| formula | space group | case | functional | result | expt. |
|---|---|---|---|---|---|
| InCdBr$_3$ | Pnma, #62 | - | HSE06@PBE | calculated E$_g$ 2.80 eV | - |
| brannerite-type V$_2$ZnO$_6$ | C2/m, #12 | N$_{\mathrm{O}}$, 4i site at (0.35, 0, 0.89) | r²SCAN with HSE06 band edges | PL FWHM (300 K, electron capture, initial charge 0) 0.65 eV | - |
| MgFe2(PO4)2(OH)2·8H2O | P-1 | - | r²SCAN+U | E above hull 0.0 meV per atom; density 2.39 g/cm3 | density = 2.38 g/cm³ (ushkovite, single crystal, measured specific gravity) |
| Ag$_2$BaSiTe$_3$S | Cm, #8 | - | r²SCAN | powder SHG coefficient 25.3 pm/V; d$_{max}$ for E(2ω) ∥ E(ω) 57.0 pm/V; Miller δ 0.090 pm/V | - |